GaAl₄B₃P₈ in Cm, No. 8 / PET-MAD-S 1.6 (machine-learned potential) / heat of formation: -0.37 eV per atom
intermetallic Sc₃Zn₂Ga₃ in Cmcm, No. 63 / r²SCAN / 3d-projected electron count per Sc site in the occupied bands: 1.9 / centroid of the occupied Sc 3d PDOS (E_F = 0): -1.60 eV / 3d-projected electron count per Zn site in the occupied bands: 9.9 / centroid of the occupied Zn 3d PDOS (E_F = 0): -7.62 eV / 4s-projected electron count per Ga site in the occupied bands: 1.3 / centroid of the occupied Ga 4s PDOS (E_F = 0): -6.75 eV